1. CrCs<sub>2</sub>Te<sub>4</sub>Zn<sub>2</sub> (C2/m, #12): r2SCAN+rVV10 V/N 33.2 Å3/atom
2. Pt<sub>5</sub>Ta (C2/m, #12): r2SCAN+SOC V/N 15.5 Å3/atom
3. In7P2As2Sb3 (R3m): PBE0 V/N 30.2 Å3/atom
4. C14H8N4S6 (P-1): r2SCAN+rVV10 V/N 13.0 Å3/atom